First-principles data

r²SCAN run on K3TlY2O6 (space group C2/m) finished: number of electrons in occupied 3p states per K atom = 6.0, barycentre of the filled part of the K 3p band referenced to the valence band edge Ev = -12.10 eV, number of electrons in occupied 6s states per Tl atom = 0.9, barycentre of the filled part of the Tl 6s band referenced to the valence band edge Ev = -4.81 eV, number of electrons in occupied 6p states per Tl atom = 0.7, barycentre of the filled part of the Tl 6p band referenced to the valence band edge Ev = -2.11 eV
r²SCAN run on ThPt4Ge12 (space group Im-3) finished: number of electrons in occupied 6d states per Th atom = 2.5, barycentre of the filled part of the Th 6d band referenced to the Fermi energy = -3.02 eV, number of electrons in occupied 5f states per Th atom = 0.6, barycentre of the filled part of the Th 5f band referenced to the Fermi energy = -1.27 eV, number of electrons in occupied 5d states per Pt atom = 8.9, barycentre of the filled part of the Pt 5d band referenced to the Fermi energy = -3.92 eV